corundum-type Mg₄Nb₂O₉
functional: hybrid DFT (HSE06)
theoretical Eg^dir: 5.27 eV

Mo₂O₄(PO₄) (P2₁2₁2₁)
functional: r2SCAN+U
mean atomic volume: 13.7 Å³/atom

Ba4Sm4Zn3PtO15 (P63mc)
functional: r2SCAN shifted to the HSE06 gap
n(0): 2.04
high-frequency dielectric constant: 4.18
589 nm refractive index: 2.09
long-wavelength birefringence: 0.016
birefringence at a wavelength of 589 nm: 0.017
reciprocal dispersive power: 32

Ti-Ta-Nb compound TiTa₄Nb₃ (Pmmm)
functional: DFT (r2SCAN)
shear modulus μ: 46.1 GPa
tensile modulus: 127 GPa
Poisson ratio (ν): 0.38
ρ: 12.2 g/cm3
bulk modulus: 176 GPa
universal anisotropy index A^U: 0.02

1T-NbSe₂, +2.4% axial strain along [112̄0] at fixed cross-section
functional: mBEEF
density of states N(E) averaged over approximately EF ± 0.2 eV: 0.636 states/eV per atom
⟨vF⟩: 4.295 10⁵ m/s

ZnCd₂S₂Se (P1)
functional: PET-OMAD-S (machine-learned potential)
remark: without LO-TO splitting
highest phonon wavenumber at q = 0 (without LO–TO splitting): 310 cm^-1

Cs-Cd compound CsCd₂ (Imma)
functional: DFT (r2SCAN)
Cd-4d N(EF) per eV per Cd atom: 0.002

lead magnesium tin selenide Pb₂MgSnSe₄ (P2/m), +2.25% axial strain in the [010] direction
functional: hybrid DFT (HSE06)
mean atomic volume: 26.9 Å³/atom

C₃H₇Br₂NO₂Pb (P2₁/c)
functional: r2SCAN+rVV10
hole band mass in a direction inclined at 4° to [100]: 0.22 m_e
hole effective mass at 4 degrees from the direction perpendicular to the ab plane: 1.6 m_e
hole eff. mass (b direction): 8.1 m_e

In₂SiGeS₆ (Cm)
functional: M06
theoretical energy band gap: 2.58 eV

Hg₃In₂Te₂O₁₂(100) surface (Pn3̄)
functional: r2SCAN+rVV10
E_surf: 1.61 J/m2

Ti3Pd (Cmcm)
functional: r2SCAN+SOC
heat of formation: -0.28 eV/atom

NaAg₂SbS₄ (I4̄2m)
functional: r2SCAN+rVV10
conduction-band effective mass: 0.26 m_e

manganese tin vanadium selenide MnSnVSe₃ (Cmcm)
functional: DFT (r2SCAN)
density of states at the Fermi energy: 0.38 per eV per atom

Sc₃GeN₂ (P6₃/mmc)
functional: DFT (r2SCAN)
relative width of the superconducting gap distribution on the Fermi surface in r2SCAN, with any spin-orbit coupling correction: 245 %
r2SCAN London penetration depth λL in the clean limit, including any SOC correction: 64 nm
intrinsic coherence length ξ0 (r²SCAN, SOC-corrected where applicable): 2846 nm
λep⟨(ħω)²⟩ in r²SCAN, including any correction for spin–orbit coupling: 217 meV²
r2SCAN logarithmically averaged phonon energy ħω_log, with the spin-orbit coupling correction if any: 11.1 meV
depairing current density Jd of the defect-free crystal: 0.86 MA/cm²

Mg₂Zn₅STe₆ (R3m)
functional: DFT (PBEsol)
theoretical Eg (direct): 0.500 eV

cadmium calcium oxide Cd₃CaO₄ (Cmmm)
functional: DFT (PBEsol)
mean atomic volume: 13.1 Å³/atom

CuBO₂ (I4̄2d), B vacancy defect (VB), Δμ at the growth limit of lowest defect ΔHf
functional: r2SCAN with HSE06 band edges
formation energy (charge -3, Fermi level at VBM): 4.46 eV

Zn2GeSiAs4 (I-4)
functional: DFT (r2SCAN)
remark: signs depend on the cell's orientation
second harmonic generation (SHG) coefficient d14: 144 pm/V
second harmonic generation (SHG) coefficient d31: -8.73 pm/V

Y3Pd3Ga (C2/m)
functional: DFT (r2SCAN)
NN Pd–Ga separation: 2.49 angstrom
nearest-neighbour spacing d(Pd–Pd): 2.84 angstrom
NN Y–Pd separation: 2.92 angstrom
NN Y–Ga separation: 2.99 angstrom

Sc2Zr (R32)
functional: DFT (r2SCAN)
Bader partial charge averaged over Sc sites: 0.91 e
Bader partial charge averaged over Zr sites: -1.82 e

calcium mercury cadmium sulfide Ca₂HgCdS₄ (I4̄2m)
functional: r2SCAN+rVV10
theoretical energy band gap: 1.93 eV

indium gallium aluminum phosphide InGa₃AlP₅ (R3m), in the unit cell of InGa₃AlAs₅
functional: DFT (r2SCAN)
minimum optical phonon frequency ω_min at the Γ point (imaginary modes negative): 52.13 cm^-1

BaSeF(110) surface (C2/m), terminated by Ba over F, from the bulk band edges
functional: r2SCAN+rVV10
surface ionization energy: 4.02 eV